Simulation summary

* Fe2CrGa (F-43m): r²SCAN reflectivity for light of wavelength 450 nm 54 %, reflectivity for light of wavelength 550 nm 53 %, reflectivity for light of wavelength 633 nm 56 %, reflectivity for light of wavelength 650 nm 59 %
* monoclinic Ag5PTe6 (No. 12): r²SCAN+rVV10 reflectivity for light of wavelength 450 nm 57 %, reflectivity for light of wavelength 550 nm 56 %, reflectivity for light of wavelength 633 nm 56 %, reflectivity for light of wavelength 650 nm 55 %
* Th3P4-type La3Te4: r²SCAN+rVV10 reflectivity for light of wavelength 450 nm 33 %, reflectivity for light of wavelength 550 nm 36 %, reflectivity for light of wavelength 633 nm 29 %, reflectivity for light of wavelength 650 nm 28 %
* orthorhombic Y2CuSn4 (No. 38): r²SCAN reflectivity for light of wavelength 450 nm 53 %, reflectivity for light of wavelength 550 nm 56 %, reflectivity for light of wavelength 633 nm 57 %, reflectivity for light of wavelength 650 nm 56 %